* siderite (FeCO3): HSE06+D3 (remark: D3 may have made this false) calculated least direct gap 3.73 eV
* diamond-cubic Ge (Fd-3m, #227): HSE06 calculated least direct gap 0.73 eV